compound  space group  system  functional  redness a* less yellowness b*
rhombohedral Li6Cu8Cd15  R-3m, #166  wavelength: 633, thickness: 10  r²SCAN  -14